Simulation summary

| Compound | Space group | Functional | Result |
|---|---|---|---|
| orthorhombic TiSe (titanium monoselenide) | Pnma, orthorhombic | PET-MAD-S 1.6 (machine-learned potential) | unit cell volume 140.1 Å³; number of atoms in the cell 8 |
| W5Ni | Cmmm | SevenNet-l3i5 (machine-learned potential) | unit cell volume (12 atoms) 185.9 Å³; volume per atom 15.49 Å³ |
| cubic Ti (titanium) | Fm3̄m, cubic | WC | unit cell volume (4 atoms) 67.05 Å³; volume per atom 16.76 Å³ |
| orthorhombic RhCu₃ | Pmmm, orthorhombic | DFT (LDA) | unit cell volume 46.66 Å³; number of formula units Z 1 |